[G₀W₀@r2SCAN] zinc-blende GaAs (space group F-43m), start: r²SCAN: lowest direct E_g^QP (G0W0 from r2SCAN) = 1.47 eV, r2SCAN-based G0W0 direct–fundamental gap difference = 0.00 eV [experimental value: band gap = 1.42 eV (300 K, bulk)]
[G₀W₀@r2SCAN] Tb4O4S3 (space group Amm2), start: r²SCAN (remark: 4f levels left out): lowest direct E_g^QP (G0W0 from r2SCAN) = 3.80 eV, r2SCAN-based G0W0 direct–fundamental gap difference = 0.00 eV